Compound; Theory; Specific interface energy γ_i [J m-2]
Si(111) contacted by YIn3; r2SCAN; 0.48
Ge(111) contacted by CoAl; r2SCAN; 1.12